hexagonal Ru3Sc3As2P(11-21) slab in P-62m, #189, outermost layer RuP, subsurface Sc and, on the other side, outermost layer 2 As, subsurface 2 Sc
functional: r2SCAN meta-GGA
average surface energy: 1.51 J/m²
directionally averaged mean tensile surface stress f: 1.2 N/m

hexagonal Ru19La5P12(10-10) slab in P-62m, #189, outermost layer a half-occupied layer of Ru, subsurface P and, on the other side, outermost layer a half-occupied layer of Ru, subsurface LaRu3P2
functional: r2SCAN meta-GGA
average surface energy: 1.84 J/m²
directionally averaged mean tensile surface stress f: 1.5 N/m

cubic Al2Ni6Tm3(110) slab in Im-3m, #229, outermost layer 2 Tm, subsurface 5 Ni and, on the other side, outermost layer Tm2Ni2Al2, subsurface 2 Tm
functional: r2SCAN meta-GGA
average surface energy: 1.65 J/m²
directionally averaged mean tensile surface stress f: 1.3 N/m

cubic Zn3Sc3O(110) slab in Fd-3m, #227, outermost layer a half-occupied layer of Zn, subsurface 2 Sc and, on the other side, outermost layer a half-occupied layer of Zn, subsurface Sc2Zn3O
functional: r2SCAN meta-GGA
average surface energy: 1.62 J/m²
directionally averaged mean tensile surface stress f: 1.4 N/m

trigonal Ga2Ni2ScLa(0001) slab in P-3m1, #164, outermost layer La, subsurface NiGa and, on the other side, outermost layer NiGa, subsurface Sc
functional: r2SCAN meta-GGA
average surface energy: 1.22 J/m²
directionally averaged mean tensile surface stress f: 0.7 N/m

Fe7SnN2 in P4/mmm, (101) surface, ending in FeSn over Fe2N and, on the other side, ending in Fe2N over 2 Fe
functional: r2SCAN meta-GGA
average surface energy: 1.55 J/m²
directionally averaged mean tensile surface stress f: 1.6 N/m

trigonal PtSrSbO6(10-11) slab in P312, #149, outermost layer O, subsurface O and Pt and, on the other side, outermost layer O, subsurface O and Sb
functional: r2SCAN meta-GGA
average surface energy: 0.93 J/m²
directionally averaged mean tensile surface stress f: 0.4 N/m

monoclinic Sn2AgSb3(001) slab in Cc, #9, outermost layer 3 Sb, subsurface 2 Sn and, on the other side, outermost layer Ag, subsurface 2 Sn
functional: r2SCAN+rVV10
average surface energy: 0.54 J/m²
directionally averaged mean tensile surface stress f: 0.4 N/m

cubic Ta4Sr3O12(310) slab in Im-3, #204, outermost layer SrTa2O2, subsurface 2 O and, on the other side, outermost layer 2 O, subsurface 2 O and Sr2Ta2O2
functional: r2SCAN meta-GGA
average surface energy: 1.28 J/m²
directionally averaged mean tensile surface stress f: 2.3 N/m

triclinic Al2ZnSeS3(001) slab in P1, #1, outermost layer a half-occupied layer of Al, subsurface 2 S and, on the other side, outermost layer a half-occupied layer of Al, subsurface Se
functional: r2SCAN meta-GGA
average surface energy: 0.87 J/m²
filled surface-state level above Ev: 0.55 eV
depth of empty surface states below the conduction band minimum: 0.60 eV
directionally averaged mean tensile surface stress f: -0.4 N/m

orthorhombic SnNi2Y2(101) slab in Immm, #71, outermost layer a half-occupied layer of Y, subsurface Sn and, on the other side, outermost layer a half-occupied layer of Y, subsurface 2 Ni
functional: r2SCAN meta-GGA
average surface energy: 1.43 J/m²
directionally averaged mean tensile surface stress f: 1.1 N/m

tetragonal Pt2SrGe2(001) slab in P4/nmm, #129, outermost layer Sr, subsurface Pt and, on the other side, outermost layer Ge, subsurface 2 Pt
functional: r2SCAN meta-GGA
average surface energy: 1.05 J/m²
directionally averaged mean tensile surface stress f: 0.2 N/m